Calculated properties

## triclinic Cs₂GeSbAs [P1̄], temperature: 300
Boltzmann equation in r2SCAN+rVV10 results
average κ_lat (r2SCAN+vdW, 300 K): 0.66 W/m·K